C$_{3}$H$_{5}$AuClN (P2$_{1}$/m) by rVV10 -> cell volume (Z = 2) 266.9 Å³, volume per atom 12.13 Å³
CdSr$_{5}$ (P4/mmm) by DFT-PBEsol -> cell volume 269.6 Å³, number of formula units Z 1, volume per atom 44.94 Å³